Computed values

revPBE predicts that NbNaS2 in P63/mmc has a unit cell volume of 147.6 Å³ and a number of formula units Z of 2.
r2SCAN meta-GGA predicts that LaMoB4 in Pbam has a unit cell volume of 278.4 Å³, a number of atoms in the cell of 24 and a volume per atom of 11.60 Å³.